Simulation summary

LiCdBr3 (R3c) was studied in r²SCAN+rVV10, where its unit cell volume (hexagonal axes, Z = 6) equals 758.4 Å³.

Within HSE06 hybrid DFT, La2Zn2SbAsO2 (R3m) is found to have a conventional cell volume (hexagonal axes, Z = 3) of 499.2 Å³ and a volume per atom of 20.80 Å³.

Within r²SCAN+D4, SbAsF6 (Pm) is found to have a volume of the unit cell of 129.4 Å³, a number of formula units Z of 1 and a volume per atom of 16.18 Å³.

Within WC, RbLiZnF6 (P312) is found to have a unit cell volume (Z = 1) of 142.3 Å³.

Within DFT (PBEsol), Pt4GeSi3 (R3m) is found to have a conventional cell volume (hexagonal axes) of 360.2 Å³, a number of atoms in the cell of 24 and a volume per atom of 15.01 Å³.

ZrCoRhZn (F-43m) was studied in r2SCAN meta-GGA, where its cell volume equals 234.9 Å³, its number of formula units Z equals 4 and its volume per atom equals 14.68 Å³.

Within r2SCAN meta-GGA, Zn2In(BO3)Br2 (R32) is found to have a unit cell volume (hexagonal axes, Z = 3) of 614.2 Å³.

BeZn2STe2 (P63mc) was studied in PET-OMAD-S (machine-learned potential), where its cell volume V equals 276.8 Å³, its number of atoms in the cell equals 12 and its volume per atom equals 23.06 Å³.

CoSeS (P213) was studied in DFT (PBEsol), where its volume of the unit cell (Z = 4) equals 171.6 Å³ and its volume per atom equals 14.30 Å³.

KZn(CO3)F (P-6c2) was studied in r²SCAN+rVV10, where its unit-cell volume equals 178.2 Å³ and its number of atoms in the cell equals 14.

YPt2Ag3 (Imm2) was studied in DFT (PBEsol), where its unit cell volume equals 216.1 Å³ and its number of atoms in the cell equals 12.

Within r2SCAN meta-GGA, NbW4Mo (Amm2) is found to have a unit cell volume of 193.7 Å³ and a number of formula units Z of 2.

CuGaSSe (P3m1) was studied in DFT (PBEsol), where its cell volume equals 81.03 Å³ and its number of formula units Z equals 1.

Within r2SCAN meta-GGA, CsNbWO6 (Imma) is found to have a unit cell volume (Z = 4) of 562.3 Å³.

Within r2SCAN meta-GGA, MgHg2S3 (P3m1) is found to have a unit cell volume (Z = 1) of 150.5 Å³ and a volume per atom of 25.08 Å³.

SnS2 (Fd-3m) was studied in DFT (PBEsol), where its unit-cell volume equals 1110 Å³, its number of atoms in the cell equals 48 and its volume per atom equals 23.12 Å³.

Y6PtSe4 (Cmcm) was studied in r2SCAN meta-GGA, where its volume of the unit cell (Z = 4) equals 1096 Å³.

Within r2SCAN meta-GGA, Zr2HfGeO8 (Cm) is found to have a unit cell volume of 330.6 Å³ and a number of atoms in the cell of 24.

Sn4GeC3 (P-43m) was studied in PET-OMAD-S (machine-learned potential), where its unit cell volume (8 atoms) equals 149.8 Å³.

CsAsTeO6 (P312) was studied in HSE06 hybrid DFT, where its volume of the unit cell equals 150.4 Å³ and its number of formula units Z equals 1.

Within CHGNet 0.3.0 (machine-learned potential), TaGe (Cmmm) is found to have a cell volume V of 79.91 Å³ and a number of atoms in the cell of 4.

Au2CdSnS4 (I-42m) was studied in PBEsol+D3(BJ), where its volume of the conventional unit cell equals 370.1 Å³, its number of formula units Z equals 2 and its volume per atom equals 23.13 Å³.

Zr8LiPdAg2 (I4/mmm) was studied in r2SCAN meta-GGA, where its volume of the conventional unit cell (24 atoms) equals 499.3 Å³.

V3Al (P4/mmm) was studied in r²SCAN+rVV10, where its unit cell volume (4 atoms) equals 54.72 Å³.

Within r2SCAN meta-GGA, lanthanum dialuminide (P6/mmm) is found to have a unit cell volume of 77.10 Å³ and a number of formula units Z of 1.

TaVSi (P4/nmm) was studied in SevenNet-0 (machine-learned potential), where its unit cell volume equals 88.01 Å³ and its number of formula units Z equals 2.

Within r2SCAN meta-GGA, ordered AgZnIn0.25Ga0.75 (P3m1) is found to have a cell volume (12 atoms) of 203.5 Å³ and a volume per atom of 16.96 Å³.

Ca4Pt (P2/m) was studied in GAM, where its cell volume V equals 184.7 Å³ and its number of atoms in the cell equals 5.

Within r2SCAN meta-GGA, Nb2CoIrPt8 (P-4m2) is found to have a volume of the conventional unit cell of 195.6 Å³ and a number of atoms in the cell of 12.

Within SCAN+rVV10, HfSn2Se6 (C2/m) is found to have a conventional cell volume (Z = 2) of 473.6 Å³.

La16Au23Al7SiI (P1) was studied in r2SCAN meta-GGA, where its conventional cell volume (48 atoms) equals 1171 Å³.

tungsten trisulfide (Imma) was studied in DFT (PBEsol), where its unit-cell volume (16 atoms) equals 300.9 Å³.